Simulation summary

Crystal & Space group & experiment & Theory & Phonon entropy S$_{ph}$(50 K) [J/(mol K)] & Phonon entropy S$_{ph}$(100 K) [J/(mol K)] & Phonon entropy S$_{ph}$(200 K) [J/(mol K)] & Phonon entropy S$_{ph}$(298 K) [J/(mol K)] & Phonon entropy S$_{ph}$(600 K) [J/(mol K)] & Phonon entropy S$_{ph}$(1000 K) [J/(mol K)] \\
\hline
BiCuO3 & Pnma & - & r²SCAN & 12.0 & 35.5 & 78.5 & 114.0 & 189.5 & 250.0 \\
PrY3S6 & P21/m & - & r²SCAN & 25 & 91 & 214 & 302 & 469 & 595 \\
alpha-KHoW$_2$O$_8$ & - & - & r²SCAN & 20 & 72 & 173 & 254 & 431 & 576 \\
anti-bixbyite Zn$_3$N$_2$ & - & standard entropy 140.2 J/(mol K) (298 K) & r²SCAN & 10.5 & 37.5 & 87.0 & 125.5 & 204.0 & 265.5 \\
A-site-ordered perovskite LaMn$_3$Cr$_4$O$_{12}$ & - & - & r2SCAN+U & 12 & 60 & 196 & 324 & 618 & 860 \\
RhNbO$_4$ & I4$_1$md, tetragonal & - & r²SCAN & 4.8 & 21.0 & 63.0 & 102.0 & 189.6 & 261.6 \\
TiAl2 & I41/amd & - & r²SCAN & 1.5 & 11.4 & 40.5 & 64.8 & 113.4 & 150.6 \\
elpasolite K$_2$NaAlH$_6$ & - & - & r²SCAN & 12 & 46 & 107 & 156 & 274 & 383 \\